DFT results

Task: estimate the PBE+U result for Sc2Cr2Fe2O9 [Pbam, no. 55].
Answer: unit cell volume (Z = 2) 356.4 Å³ and volume per atom 11.88 Å³

Q: What does DFT (r2SCAN) give for Ac8(AsO3)7(AsO4) [Pm, no. 6]?
A: The unit-cell volume is 624.0 Å³ and the number of formula units Z is 1.